First-principles data

compound & space group & system & theory & remark & result \\
\hline
Ca$_2$PtSnO$_6$ & P2$_1$/c, monoclinic & Sn-on-Pt antisite, in the growth that favours it most & r2SCAN with HSE06 band edges & Its formation energy is below zero at every Fermi level, so either the crystal takes up this defect in bulk, or a competing phase that would limit it isn't listed & formation energy E$_f$ of the defect with charge +1 for a Fermi level at the top of the valence band -0.44 eV; formation energy E$_f$ of the defect with charge 0 for a Fermi level at the top of the valence band -0.33 eV \\
perovskite KMgF$_3$ & Pm$\bar{3}$m, cubic & Li-for-Mg substitution, in the growth that favours it most & r2SCAN with HSE06 band edges & further charges may be stable & formation energy E$_f$ of the defect with charge -1 for a Fermi level at the top of the valence band 3.15 eV \\
Sn$_2$O(SO$_4$) & P$\bar{4}$2$_1$c, tetragonal & Cl-for-O substitution, site 8e at 0.15 0.32 0.44, in the growth that favours it most & r2SCAN with HSE06 band edges & - & formation energy E$_f$ of the defect with charge +1 for a Fermi level at the top of the valence band -0.46 eV; formation energy E$_f$ of the defect with charge 0 for a Fermi level at the top of the valence band 1.79 eV; formation energy E$_f$ of the defect with charge -1 for a Fermi level at the top of the valence band 3.09 eV \\
In3AsSe6 & P-1 & Sn on In's site, site 2i at 0.04 0.17 0.12, in the growth that favours it most & r2SCAN+rVV10 with HSE06 band edges & - & formation energy E$_f$ of the defect with charge +1 for a Fermi level at the top of the valence band -0.42 eV; formation energy E$_f$ of the defect with charge -1 for a Fermi level at the top of the valence band 1.52 eV \\
Rb$_2$AgNbS$_4$ & Fddd, orthorhombic & missing Nb atom, in the growth that favours it most & r2SCAN+rVV10 with HSE06 band edges & further charges may be stable & formation energy E$_f$ of the defect with charge -4 for a Fermi level at the top of the valence band 13.90 eV \\
CaCrO4 & I41/amd & Y on Ca's site, in the growth that favours it most & r2SCAN with HSE06 band edges & further charges may be stable; Its formation energy is below zero at every Fermi level, so either the crystal takes up this defect in bulk, or a competing phase that would limit it isn't listed & formation energy E$_f$ of the defect with charge +1 for a Fermi level at the top of the valence band -2.83 eV; formation energy E$_f$ of the defect with charge 0 for a Fermi level at the top of the valence band -0.26 eV \\
Ag2HgSiS4 & Pmn21 & interstitial H, in the growth that favours it most & r2SCAN with HSE06 band edges & - & formation energy E$_f$ of the defect with charge +1 for a Fermi level at the top of the valence band 0.24 eV; formation energy E$_f$ of the defect with charge -1 for a Fermi level at the top of the valence band 2.97 eV \\
Sr2SmSbO6 & P21/c & Sm on Sr's site, in the growth that favours it most & r2SCAN with HSE06 band edges & - & formation energy E$_f$ of the defect with charge +1 for a Fermi level at the top of the valence band -2.65 eV; formation energy E$_f$ of the defect with charge -1 for a Fermi level at the top of the valence band 6.70 eV \\
diamond cubic Si & Fd-3m & Sn on Si's site, in the growth that favours it most & r2SCAN with HSE06 band edges & - & formation energy E$_f$ of the defect with charge 0 for a Fermi level at the top of the valence band 0.66 eV \\
Sr3Ta6Si4O26 & P-62m & F on O's site, site 3f at 0.78 0 0, in the growth that favours it most & r2SCAN with HSE06 band edges & further charges may be stable & formation energy E$_f$ of the defect with charge +1 for a Fermi level at the top of the valence band -4.03 eV; formation energy E$_f$ of the defect with charge 0 for a Fermi level at the top of the valence band 0.61 eV \\
ordered InAs$_{0.75}$P$_{0.25}$ & P$\bar{4}$3m, cubic & As-on-P antisite, in the growth that favours it most & r2SCAN+rVV10 with HSE06 band edges & - & formation energy E$_f$ of the defect with charge 0 for a Fermi level at the top of the valence band 0.00 eV \\
orthorhombic Bi2Se3 & Pnma & As on Se's site, site 4c at 0.37 0.25 0.55, in the growth that favours it most & r2SCAN+rVV10 with HSE06 band edges & - & formation energy E$_f$ of the defect with charge +3 for a Fermi level at the top of the valence band -1.18 eV; formation energy E$_f$ of the defect with charge +2 for a Fermi level at the top of the valence band -0.10 eV; formation energy E$_f$ of the defect with charge +1 for a Fermi level at the top of the valence band -0.06 eV; formation energy E$_f$ of the defect with charge 0 for a Fermi level at the top of the valence band 0.94 eV; formation energy E$_f$ of the defect with charge -1 for a Fermi level at the top of the valence band 1.46 eV \\
La$_3$YO$_6$ & Ia$\bar{3}$, cubic & N-for-O substitution, in the growth that favours it most & r2SCAN with HSE06 band edges & - & formation energy E$_f$ of the defect with charge +3 for a Fermi level at the top of the valence band -2.14 eV; formation energy E$_f$ of the defect with charge +2 for a Fermi level at the top of the valence band -1.16 eV; formation energy E$_f$ of the defect with charge 0 for a Fermi level at the top of the valence band 1.85 eV; formation energy E$_f$ of the defect with charge -1 for a Fermi level at the top of the valence band 4.03 eV \\
Zn2GeSiN4 & I-4 & Ge vacancy, in equilibrium with the phases into which the crystal would decompose & r2SCAN with HSE06 band edges & further charges may be stable & formation energy E$_f$ of the defect with charge -2 for a Fermi level at the top of the valence band 12.08 eV; formation energy E$_f$ of the defect with charge -4 for a Fermi level at the top of the valence band 19.45 eV \\
monoclinic As$_2$Se$_3$ & - & As self-interstitial, in the growth that favours it most & r2SCAN+rVV10 with HSE06 band edges & further charges may be stable & formation energy E$_f$ of the defect with charge +3 for a Fermi level at the top of the valence band -0.07 eV; formation energy E$_f$ of the defect with charge +2 for a Fermi level at the top of the valence band 0.29 eV; formation energy E$_f$ of the defect with charge +1 for a Fermi level at the top of the valence band 0.79 eV \\
ordered MgSnAs$_{1.5}$P$_{0.5}$ & C2, monoclinic & As-on-P antisite, in the growth that favours it most & r2SCAN+rVV10 with HSE06 band edges & - & formation energy E$_f$ of the defect with charge 0 for a Fermi level at the top of the valence band 0.00 eV \\